First-principles data

Task: estimate the r2SCAN+D3(BJ) result for a sheet of Bi2O2ClBr (P4mm) (2 layers) (remark: doubtful).
Answer: surface electron affinity χ 4.68 eV

Q: What does PBEsol give for the (11-20) surface plane of KTe (dipotassium ditelluride) (P6_3/mmc) (13.9 Å film)?
A: The surface electron affinity χ is 3.04 eV.

Task: estimate the r2SCAN+rVV10 result for the (100) surface plane of Cs3CdCl5 (I4/mcm) (terminated by Cs (out of CsCl2) over 2 Cl (out of CsCl2) and CsCdCl, from the bulk band edges).
Answer: surface electron affinity χ 0.46 eV

Task: estimate the r2SCAN+U result for the (010) surface plane of LaMn4O(BO3)3 (Cm) (terminated by O over B, from the bulk band edges).
Answer: surface electron affinity χ 3.80 eV

Q: What does r2SCAN give for the (100) surface of K4B10O15(OH)4 (C2/c) (ending in H over half a plane of O, B, K, half a plane of O, O and O, from the bulk band edges)?
A: The surface electron affinity χ is -0.21 eV.

Task: estimate the r2SCAN+U result for the (10-10) surface plane of Zn2Mo3O8 (P6_3mc) (terminated by half a layer of O over O, from the bulk band edges).
Answer: surface electron affinity χ 3.62 eV
Experimentally, Zn2Mo3O8 (P63mc) has a surface electron affinity of 4.4 eV (polycrystalline film, from UPS valence band edge and optical gap).

Q: What does r2SCAN give for the (010) surface plane of sodium cyanide phase III (terminated by NaCN over NaCN, from the bulk band edges)?
A: The surface electron affinity χ is 1.33 eV.

Q: What does HISS give for the (11-20) surface plane of RbK3Na2As2 (P3m1) (5.3 Å film)?
A: The surface electron affinity χ is 1.77 eV.

Q: What does r2SCAN give for a film, in (100) orientation, of K2CdGeSe4 (about 8 Å thick (on the ordered crystal's own axes), with Te for the outermost Se)?
A: The electron affinity χ is 3.63 eV.

Q: What does r2SCAN give for the (001) surface plane of CsHSi2O5 (Pnma) (terminated by half a layer of H over Cs, from the bulk band edges)?
A: The surface electron affinity χ is 0.32 eV.

Q: What does HSE06 give for the (0001) surface plane of Ba5In2Al2IrO13Cl (P6_3/mmc) (terminated by half a layer of BaOCl over Al, from the bulk band edges)?
A: The surface electron affinity χ is 3.99 eV.

Q: What does r2SCAN give for the (001) surface plane of Cu4Ga3AlSe8 (P1) (terminated by Cu over Se, Cu, Se, Ga, Se, Ga, Se, Cu, Se, Cu, Se and Al, from the bulk band edges)?
A: The surface electron affinity χ is 4.27 eV.

Task: estimate the HSE06 result for the (110) surface of RbAuO (I4/mmm) (ending in Rb2AuO2 over 2 Au, from the bulk band edges).
Answer: surface electron affinity χ 1.36 eV

Q: What does HSE06 give for the (010) surface plane of CdZn2Se3 (Cc) (12.3 Å film)?
A: The surface electron affinity χ is 3.83 eV.

Q: What does HSE06 give for the (100) surface plane of ordered Cd0.5Zn0.5S (Pmc2_1) (terminated by CdS over ZnS, from the bulk band edges)?
A: The surface electron affinity χ is 3.81 eV.

Q: What does r2SCAN+rVV10 give for the (100) surface of Mg3CdTe4 (P-43m) (ending in Mg (out of MgCd) over 2 Te, from the bulk band edges)?
A: The surface electron affinity χ is 4.67 eV.

Q: What does HSE06 give for the (110) surface plane of B20 osmium monosilicide (terminated by Si over OsSi, from the bulk band edges)?
A: The surface electron affinity χ is 4.34 eV.

Q: What does HSE06 give for the (010) surface plane of Sr3O2(AsO4) (Cmc2_1) (terminated by 2 O over O, As and 2 Sr, from the bulk band edges)?
A: The surface electron affinity χ is 3.94 eV.

Q: What does HSE06 give for the (10-1) surface plane of ordered GeTe0.5S0.5 (P2_1/m) (terminated by Te over Ge, from the bulk band edges)?
A: The surface electron affinity χ is 3.84 eV.

Q: What does HSE06 give for the (110) surface plane of Ca2BiFeO6 (C2/m) (terminated by half a layer of Bi over O, from the bulk band edges)?
A: The surface electron affinity χ is 2.82 eV.

Task: estimate the HSE06 result for the (100) surface plane of ordered Ga0.5Al0.5Sb (P-4m2) (terminated by AlSb over GaSb, from the bulk band edges).
Answer: surface electron affinity χ 3.89 eV

Task: estimate the r2SCAN result for the (11-1) surface plane of AuPO4 (gold(III) phosphate) (C2/c) (terminated by O (out of PO2) over PO (out of PO2) and O, from the bulk band edges).
Answer: surface electron affinity χ 5.87 eV

Q: What does r2SCAN give for the (100) surface plane of orthorhombic lanthanum indium oxide (terminated by 2 O over LaO, from the bulk band edges)?
A: The surface electron affinity χ is 2.61 eV.

Task: estimate the HSE06 result for the (001) surface plane of MgTi2O2(PO4)2 (P2_1/c) (terminated by Ti over 2 O, from the bulk band edges).
Answer: surface electron affinity χ 2.88 eV

Task: estimate the HSE06 result for the (310) surface plane of magnesioferrite (magnesium ferrite) (terminated by half a layer of FeO2 over O, from the bulk band edges).
Answer: surface electron affinity χ 4.01 eV

Task: estimate the HSE06 result for the (10-2) surface plane of Cu(O2)F3 (P2/m) (terminated by half a layer of Cu over OF, from the bulk band edges).
Answer: surface electron affinity χ 8.08 eV

Q: What does r2SCAN give for the (101) surface plane of K6Pb2O5 (P-1) (terminated by O over 2 K, from the bulk band edges)?
A: The surface electron affinity χ is 0.07 eV.

Task: estimate the r2SCAN result for the (211) surface of SrS (Pm-3m) (ending in SrS over SrS, from the bulk band edges).
Answer: surface electron affinity χ 1.95 eV

Task: estimate the r2SCAN result for the (100) surface plane of Ba2InSn (P2_1/m) (terminated by Sn over Ba, from the bulk band edges).
Answer: surface electron affinity χ 2.91 eV

Q: What does r2SCAN give for the (110) surface of K4Nb2Si8O23 (P-1) (ending in O over K, KO, Si and O, from the bulk band edges)?
A: The surface electron affinity χ is 2.20 eV.

Q: What does r2SCAN give for the (10-1) surface plane of double perovskite lanthanum magnesium titanate (terminated by O over O and O, from the bulk band edges)?
A: The surface electron affinity χ is 2.63 eV.

Q: What does r2SCAN give for the (010) surface plane of BaNb2O6 (barium metaniobate) (Pmma) (terminated by half a layer of BaO2 over Nb2O4, from the bulk band edges)?
A: The surface electron affinity χ is 3.31 eV.